Calculated properties

Within r2SCAN, Ir5Ni in Amm2, No. 38 is found to have a unit cell volume of 165.0 Å³ and a number of atoms in the cell of 12.
Within r2SCAN, As2HfSe2Zr in Imm2, No. 44 is found to have a volume of the unit cell (12 atoms) of 245.0 Å³.
Within LDA, BaO3Sb in C2/m, No. 12 is found to have a volume of the unit cell of 300.2 Å³ and a number of formula units Z of 4.
ZrTiBr4 in Pmn21 was studied in r2SCAN+D3, where its volume of the unit cell equals 296.0 Å³, its number of formula units Z equals 2 and its volume per atom equals 24.67 Å³.
Within r2SCAN, Hf2C in P42/mnm is found to have a volume of the unit cell (Z = 2) of 98.00 Å³ and a volume per atom of 16.33 Å³.
Rb2MoCl4Br2 in I4/mmm was studied in HSE06, where its cell volume (Z = 2) equals 570.9 Å³.
AuIn3Pd4 in P4/mmm, No. 123 was studied in r2SCAN, where its unit cell volume equals 137.4 Å³ and its number of atoms in the cell equals 8.
GeO9Si3Sn in C2, No. 5 was studied in PBEsol, where its volume of the conventional unit cell (28 atoms) equals 326.0 Å³ and its volume per atom equals 11.64 Å³.
ZrTiB4 in Immm was studied in LDA, where its unit cell volume equals 108.9 Å³ and its number of formula units Z equals 2.
Within MACE-MPA-0 (machine-learned potential), Cu2InU2 in P4/mbm, No. 127 (remark: not the ground state) is found to have a unit-cell volume of 203.9 Å³ and a number of atoms in the cell of 10.
Within PBEsol, Al2BaIn2Ir in Pmc2_1, No. 26 is found to have a unit cell volume of 274.4 Å³, a number of formula units Z of 2 and a volume per atom of 22.87 Å³.
Within r2SCAN, FeF3 in R32 is found to have a unit cell volume (hexagonal axes) of 321.4 Å³ and a number of formula units Z of 6.
Within mBEEF, CaS2TeZn2 in P3m1, No. 156 is found to have a volume of the conventional unit cell (6 atoms) of 162.0 Å³.
AlRhCo2 in Pmmm was studied in MACE-MPA-0 (machine-learned potential), where its cell volume equals 49.40 Å³, its number of formula units Z equals 1 and its volume per atom equals 12.35 Å³.
Al3GaAs4 in P-43m was studied in PBE, where its unit cell volume (8 atoms) equals 189.5 Å³ and its volume per atom equals 23.68 Å³.
Al2CaSe4 in Cccm, No. 66 was studied in HSE06, where its unit-cell volume equals 710.4 Å³ and its number of formula units Z equals 4.
Ag in Fm-3m was studied in r2SCAN, where its unit-cell volume (4 atoms) equals 69.14 Å³ and its volume per atom equals 17.28 Å³.
Sc3Mn2Pd in P4/mmm was studied in MACE-MPA-0 (machine-learned potential), where its volume of the unit cell equals 105.3 Å³ and its number of formula units Z equals 1.
Au5PdZn4 in Cmmm, No. 65 was studied in HSE06, where its unit cell volume equals 317.2 Å³, its number of atoms in the cell equals 20 and its volume per atom equals 15.86 Å³.
Within HSE06, Co2NiO4Si in Fmm2, No. 42 is found to have a cell volume V (Z = 4) of 356.6 Å³.
Within PBEsol, GeSi in Cc, No. 9 is found to have a cell volume V of 686.3 Å³ and a number of formula units Z of 16.
Within PET-MAD-S 1.6 (machine-learned potential), K2Li2S4Th in C2/m, No. 12 is found to have a unit-cell volume of 439.9 Å³ and a number of formula units Z of 2.
Within r2SCAN, C3NTi3V in Cm, No. 8 is found to have a unit-cell volume of 154.2 Å³, a number of formula units Z of 2 and a volume per atom of 9.638 Å³.
La2NiPtZn in Cm, No. 8 was studied in PBEsol, where its volume of the conventional unit cell equals 208.9 Å³, its number of formula units Z equals 2 and its volume per atom equals 20.89 Å³.
Within r2SCAN, AlGaP2 in P-4m2, No. 115 is found to have a cell volume of 163.0 Å³, a number of formula units Z of 2 and a volume per atom of 20.38 Å³.
Within r2SCAN, BiCaTe3 in C2/m, No. 12 is found to have a unit cell volume of 825.5 Å³ and a number of formula units Z of 4.
Within r2SCAN+rVV10, Zn23SiSe18S6 in Cm is found to have a cell volume (Z = 2) of 2096 Å³.
Cu2LaY in Fm-3m, No. 225 was studied in r2SCAN, where its conventional cell volume equals 362.0 Å³ and its number of atoms in the cell equals 16.
Within PBEsol, CO8Si2Sn in Pmmm, No. 47 is found to have a unit cell volume of 106.2 Å³ and a number of atoms in the cell of 12.
Within r2SCAN, dicobalt arsenide in P-62m, No. 189 is found to have a conventional cell volume of 436.0 Å³ and a number of atoms in the cell of 36.
CaRhV9 in P6_3/mmc, No. 194 was studied in PBE, where its unit cell volume equals 359.5 Å³ and its number of atoms in the cell equals 22.
InKTe2 in I4/mcm, No. 140 was studied in r2SCAN, where its unit-cell volume (16 atoms) equals 563.2 Å³.